DFT results

We ran r²SCAN on TbMnSi (Pnma) and found that its states at Fermi level is 0.70 per eV per atom, its unenhanced Sommerfeld coefficient is 4.98 mJ/(mol K²), its density is 6.96 g/cm³ and its net moment without 4f moments is 0.00 μB per formula unit.
We ran r²SCAN on BaSr2Ca (P2/m, monoclinic) and found that its states at Fermi level is 0.81 per eV per atom, its unenhanced Sommerfeld coefficient is 7.60 mJ/(mol K²) and its density is 2.64 g/cm³.